First-principles data

r2SCAN run on Ti6Co7 (R-3m) finished: mean Bader basin volume (Ti) = 11.7 Å³, mean Bader basin volume (Co) = 14.3 Å³
HSE06+D3(BJ) run on CdI2-type TiTe2, sheared by +4.5% between the [1-100] and [0001] axes finished: density of states within about 0.2 eV of the Fermi level = 0.318 states/eV per atom, mean Fermi velocity = 5.419 10⁵ m/s, energy relative to the unstrained cell = 5.101 meV/atom, shear stress = 1.397 GPa
r2SCAN+U run on Ni(BF4)F (C2/c) finished: elastic constant (C11) = 117 GPa, elastic constant (C12) = 10.5 GPa, elastic constant (C13) = 48.8 GPa, elastic constant (C22) = 38.3 GPa, elastic constant (C23) = 15.4 GPa, elastic constant (C33) = 103 GPa
r2SCAN+rVV10 run on Sn2OF2 (C2/m) finished: field gradient Vzz (O) = -7.99 ×10²¹ V/m², field gradient's asymmetry (O) = 0.04, quadrupole coupling size (O) = 4.94 MHz, highest NQR line (O) = 1.48 MHz, field gradient Vzz (F) = 7.31 ×10²¹ V/m², field gradient's asymmetry (F) = 0.38
r2SCAN run on ZnGaAlF6 (P312) finished: bulk over shear modulus = 3.11, longitudinal sound speed = 4.26 km/s, transverse sound speed = 2.02 km/s, mean sound speed = 2.27 km/s, Debye temperature = 279 K, minimum lattice thermal conductivity = 0.78 W/(m K)
r2SCAN run on Ti2Rh5P (Pbam) finished: mean Bader charge (Ti) = 1.55 e, mean Bader charge (Rh) = -0.58 e, mean Bader charge (P) = -0.19 e
r2SCAN run on AcSbO4 (P21/c) finished: energy of formation = -2.60 eV per atom
r2SCAN+rVV10 shifted to the HSE06 gap run on HgCdSe2 (Pmn21) finished: refractive index at long wavelengths = 2.88, electronic permittivity = 8.31, refractive index at 589 nm = 2.80, birefringence at long wavelengths = 0.068, birefringence at 589 nm = 0.034, onset of direct absorption at 1 per μm = 0.69 eV
HSE06 run on ordered HgI1.5Cl0.5 (Pmm2) finished: computed band gap = 1.87 eV
PBEsol+DMFT at 600 K with U = 5.4 eV, J = 0.5 eV and a fixed double counting, paramagnetic run on Cr2Ge (P-3m1), u: 5.4, j: 0.5, double counting: fixed, kelvin: 600 finished: paramagnet's gap by DMFT = 0.0 eV, mass enhancement by DMFT = 1.90, electronic heat capacity coefficient γ by DMFT, per formula unit = 22.3 mJ/(mol K²), paramagnet's largest lasting local moment along one axis by DMFT = 1.00 μB, largest instantaneous local moment along one axis by DMFT = 2.28 μB
r2SCAN+rVV10 with HSE06 band edges run on tetragonal AlInAs2(001) [zincblende (100)] contacted by orthorhombic V3B4(001) (remark: this method failed a lab check: a barrier's change between two metals on one substrate) finished: electron barrier = 0.58 eV, hole barrier = 0.81 eV
r2SCAN+rVV10 run on Au2Sb (P21/m) finished: net moment = 0.00 μB per atom
r2SCAN+U run on K2Cu3FeF12 (P1) finished: energy of formation = -2.28 eV per atom
r2SCAN run on CeDyZn2As2O2 (P4mm) (remark: 4f levels left out) finished: net moment without the 4f moments of Dy = 1 μB per formula unit, magnetisation without the 4f moments of Dy = 0.082 T
r2SCAN+U run on MnAl2(PO4)2(OH)2·8H2O (P-1), (10-3) surface, ending in 2 O over O2H6 finished: moment within spheres of topmost atoms (Mn) = 4.20 μB
r2SCAN run on HfCrSi (P-62m) finished: states at the Fermi level per eV per atom of its element (Hf 5d) = 0.29, states at the Fermi level per eV per atom of its element (Cr 3d) = 0.56, states at the Fermi level per eV per atom of its element (Si 3p) = 0.085